compound, space group, method, result
rhombohedral lead scandium niobate, R3, r2SCAN+rVV10, ρ 8.01 g/cm³; energy relative to competing phases 1 meV per atom; energy of cohesion 6.01 eV per atom
Ba2N (dibarium nitride), R-3m, rev-vdW-DF2, ρ 4.70 g/cm³; energy relative to competing phases -78 meV per atom; N(E_F) 0.78 per eV per atom